DFT results

rhombohedral CGeSn2 in #160 | DFT-PBEsol | volume of the unit cell (hexagonal axes, Z = 3): 261.3 Å³ | volume per atom: 21.77 Å³
MoGa6 in Fm-3m | DFT-PBEsol (remark: doubtful) | conventional cell volume: 468.3 Å³ | number of formula units Z: 4
cubic F6ScW in #225 | mBEEF | unit cell volume: 538.3 Å³ | number of formula units Z: 4 | volume per atom: 16.82 Å³
hexagonal GeMn3ScTi in #186 | DFT-PBEsol | cell volume V (12 atoms): 159.8 Å³
SnGe2Si3N8 in Pm | DFT-PBEsol | unit-cell volume: 167.5 Å³ | number of formula units Z: 1 | volume per atom: 11.97 Å³
monoclinic F7LiOV2 in #8 | PBE+U | volume of the conventional unit cell (22 atoms): 288.6 Å³
MoReS4 in P-6m2 | PBE+D3(BJ) | cell volume V (Z = 1): 102.1 Å³
monoclinic calcium dicarbide-III | DFT-r2SCAN | unit-cell volume: 193.8 Å³ | number of atoms in the cell: 12
orthorhombic BrDy3O4 in #63 | DFT-PBE | volume of the conventional unit cell: 563.2 Å³ | number of formula units Z: 4
tetragonal CoNi3Sc6Zn2 in #107 | DFT-r2SCAN | unit cell volume (24 atoms): 393.3 Å³
monoclinic IrLa4S2Se in #10 | PET-OMAD-S (machine-learned potential) | cell volume V (8 atoms): 206.4 Å³
tetragonal NaZnSb (sodium zinc antimonide) in #129 | PET-MAD-S 1.6 (machine-learned potential) | cell volume V: 144.5 Å³ | number of formula units Z: 2 | volume per atom: 24.09 Å³
cubic Rh3Sc in #221 | rVV10 | volume of the conventional unit cell: 62.03 Å³ | number of atoms in the cell: 4
orthorhombic Be2C3 in #58 | MACE-MPA-0 (machine-learned potential) (remark: doubtful: it relaxed to a cell whose proportions differ from the given one's by over 8%) | unit cell volume: 82.19 Å³ | number of atoms in the cell: 10 | volume per atom: 8.219 Å³
chalcopyrite AgGaSe2 in I-42d | DFT-r2SCAN | unit cell volume: 397.7 Å³ | number of formula units Z: 4
orthorhombic BCInV5 in #44 | DFT-r2SCAN | volume of the conventional unit cell (Z = 2): 198.5 Å³ | volume per atom: 12.41 Å³